Within r²SCAN+rVV10, LiZn(111)/Bi2O3(010) (remark: this method failed a lab check: work of separation) is found to have a work of separation of 1.66 J/m². rhombohedral K3Cu(CN)4 (R3c) was studied in DFT-r2SCAN, where its electron Frohlich coupling equals 11.5 and its mean longitudinal polar phonon equals 21 meV. Within DFT-r2SCAN, orthorhombic La2In5Ga (Amm2) is found to have an elastic constant (C11) of 108 GPa, an elastic constant (C12) of 41.1 GPa, an elastic constant (C13) of 43.9 GPa, an elastic constant (C22) of 76.1 GPa, an elastic constant (C23) of 43.8 GPa and an elastic constant (C33) of 79.1 GPa. monoclinic Ca2PtAs2 (110) (C2/m) (thickness t = 7.9 Å) was studied in DFT-PBEsol, where its surface energy equals 1.04 J/m2. triclinic Zr7TiO16 (P1) was studied in DFT-r2SCAN, where its density equals 5.78 g/cm³, its energy above competing phases equals 35 meV/atom and its cohesive energy equals 7.40 eV/atom. monoclinic Y6Sb2As3Te (C2/m) was studied in r²SCAN+rVV10, where its states at Fermi level with spin-orbit coupling equals 0.18 per eV per atom. tetragonal Ti5RhGa2 (I4/mmm) was studied in DFT-r2SCAN, where its electrons per atom (filled shells, Ga 4p) equals 2.6 and its band centre from the Fermi level (filled shells, Ga 4p) equals -2.91 eV. Within r²SCAN+rVV10, Fd-3m ZnAl2O4(111) on P63/mmc MoSe2(0001) is found to have a shortest distance across of 2.38 Å.